Computed values

We ran r2SCAN on Ca$_{3}$Cu$_{6}$Ga$_{2}$ (space group Im$\bar{3}$m) and found that its free-carrier plasma frequency is 3.83 eV, its RMS Fermi velocity is 4.09 ×10⁵ m/s and its product of electrical resistivity ρ and carrier mean free path λ is 15.1 ×10⁻¹⁶ Ω m².
We ran r2SCAN+U on EuCu(CO$_{3}$)$_{2}$ (space group C2/c) and found that its free-carrier plasma frequency is 0.55 eV, its RMS Fermi velocity is 0.43 ×10⁵ m/s, its product of electrical resistivity ρ and carrier mean free path λ is 77.1 ×10⁻¹⁶ Ω m², its minimum plasma frequency is 0.28 eV, its maximum plasma energy ħω_p is 0.81 eV and its ρ$_{0λ}$ along the best axis is 36.3 ×10⁻¹⁶ Ω m².
We ran r2SCAN on SrMgAg$_{2}$Ge (space group Imm2) and found that its free-carrier plasma frequency is 4.40 eV, its RMS Fermi velocity is 6.42 ×10⁵ m/s, its product of electrical resistivity ρ and carrier mean free path λ is 18.3 ×10⁻¹⁶ Ω m², its minimum plasma frequency is 3.05 eV, its maximum plasma energy ħω_p is 5.65 eV and its ρ$_{0λ}$ along the best axis is 12.8 ×10⁻¹⁶ Ω m².
When Mn$_{2}$Zn$_{6}$Al (space group Fmmm) is calculated with r2SCAN, the free-carrier plasma frequency is 4.70 eV, the RMS Fermi velocity is 5.34 ×10⁵ m/s, the product of electrical resistivity ρ and carrier mean free path λ is 13.2 ×10⁻¹⁶ Ω m², the minimum plasma frequency is 4.48 eV, the maximum plasma energy ħω_p is 4.98 eV and the ρ$_{0λ}$ along the best axis is 11.3 ×10⁻¹⁶ Ω m².